- HfPd (Pmma): WC mean density of states in a window of roughly ±0.4 eV centred on E_F 0.887 states/eV per atom
- NbPt (Pmma): HSE06 calculated electronic band gap 0.00 eV [experiment: NbPt (phase not stated): band gap 0 eV (a metal, no gap)]
- SrNi2 (C2/m): r²SCAN mean atomic volume 19.3 Å3/atom
- MoNi2Au (P4/mmm): r²SCAN electronic DOS at the Fermi energy 0.63 per eV per atom
- Cu3AsO4 (P-43m): r2SCAN + spin-orbit coupling (remark: The undoped crystal's own electrons and holes change the coefficient by 10 μV/K or more up to 10²¹ per cm³ at 300 K, up to 10²¹ at 600 K and up to 10²¹ at 900 K, and the second set's often at heavier doping and lower temperature too. Those values, of which some even have their sign reversed, hang on the overlap, and on giving electrons and holes the same relaxation time. r2SCAN can close a real gap. HSE06 gives these bands a gap of 0.36 eV) thermopower of the undoped material at 300 K assuming DOS-proportional scattering -145 μV K⁻¹, thermopower of the undoped material at 600 K assuming DOS-proportional scattering -113 μV K⁻¹, thermopower of the undoped material at 900 K assuming DOS-proportional scattering -91 μV K⁻¹
- CsRb3Cd2Pb2 (Pm): r²SCAN band-gap shift per unit pressure 24.4 meV/GPa, calculated dE_g/d ln V -0.29 eV, calculated direct band gap deformation potential ∂E_g,dir/∂ln V 0.25 eV, bulk modulus B 11.9 GPa
- CsB3O5 (P212121): r²SCAN mean Cs on-site force constant 30 N/m, mean B on-site force constant 625 N/m, mean O on-site force constant 443 N/m
- Ag2CuMnF8 (C2): r2SCAN+U enthalpy of formation -1.91 eV atom⁻¹
- TlYbS2 (R-3m): r²SCAN enthalpy of formation -1.51 eV atom⁻¹
- MgZnBr4 (I41cd): r²SCAN G 4 GPa, Young's modulus 10 GPa
- Ni2RuZnN (P4/mmm), 99Ru Mössbauer effect: r²SCAN isomer shift at Ru nuclei with respect to a metallic Ru absorber -0.50 mm/s, quadrupolar coupling constant at the Ru nucleus 0.05 mm/s, principal EFG component V_zz at the Ru site 0.70 ×10²¹ V/m², EFG asymmetry parameter η at the Ru site 0.00
- V2RuGa (F-43m): r²SCAN interband imaginary permittivity ε″ at 3 eV 26, interband imaginary permittivity ε″ at 5 eV 9.1
- Ba2MnV2O8(OH) (P21/m): r2SCAN+U electron density-of-states effective mass 4.8 m_e, effective conduction band density of states (300 K) 2.6e+20 cm^-3, ΔE to next CB (same spin) 0.73 eV, separation between the spin-up and spin-down conduction band minima 1.52 eV, m_h* 4.0 m_e, density of states effective mass of holes 4.2 m_e
- K3HCl2 (P-3m1), -1.5% uniaxial strain along [11-20]: r²SCAN (remark: without LO-TO splitting) ω_max(Γ) 637 cm-1
- SrAl2GaSi (I4mm): PBEsol D_calc 3.949 g/cm^3, avg. NN distance r_NN 2.707 angstrom, lattice parameter a 4.330 angstrom, c lattice constant 10.74 angstrom, average Sr-site bond length (16 nearest neighbors) 3.381 angstrom
- NaAlS2 (R3m), on the lattice of AgAlS2: r2SCAN50 calculated smallest direct gap 6.572 eV, median optical excitation energy 10.59 eV